Simulation summary

r2SCAN gives La2Cu3Ga4Sn (No. 115) an unscreened plasma frequency of 4.50 eV, an RMS Fermi velocity of 6.49 ×10⁵ m/s, a ρ·λ of 16.8 ×10⁻¹⁶ Ω m², a smallest intraband plasma frequency of 3.08 eV, a max. plasma freq. of 5.06 eV and a product of bulk resistivity and mean free path (ρ_0λ) along the optimal axis of 13.7 ×10⁻¹⁶ Ω m².